{"formula": "cubic Sr3ZnN", "sg": "Pm-3m, no. 221", "xc": "r²SCAN", "unit cell volume [Å³]": 143.5, "number of formula units Z": 1, "volume per atom [Å³]": 28.69}
{"formula": "monoclinic Cd4OSe2S", "sg": "Pc, no. 7", "xc": "PBEsol", "unit-cell volume [Å³]": 381.7, "number of formula units Z": 2, "volume per atom [Å³]": 23.86}
{"formula": "MgAu2Ga", "sg": "Fm-3m", "xc": "TM", "volume of the conventional unit cell [Å³]": 265.3, "number of formula units Z": 4, "volume per atom [Å³]": 16.58}
{"formula": "trigonal Sn5PbTe6", "sg": "P-31m, no. 162", "xc": "LDA", "unit cell volume [Å³]": 376.3, "number of atoms in the cell": 12, "volume per atom [Å³]": 31.36}
{"formula": "tetragonal ErAgTe2", "sg": "P-421m, no. 113", "xc": "CHGNet 0.3.0 (machine-learned potential)", "remark": "doubtful: it relaxed to a cell whose proportions differ from the given one's by over 8%", "unit cell volume (8 atoms) [Å³]": 241.3}
{"formula": "Ag2CdSiTe2Se2", "sg": "C2", "xc": "r2SCAN+rVV10", "conventional cell volume (16 atoms) [Å³]": 446.2}
{"formula": "tetragonal MoPd4Pt4", "sg": "I4/mmm, no. 139", "xc": "r²SCAN", "unit-cell volume (18 atoms) [Å³]": 271.4}
{"formula": "C40 TiSi2", "sg": "P6222", "xc": "PBEsol", "conventional cell volume (9 atoms) [Å³]": 124.3}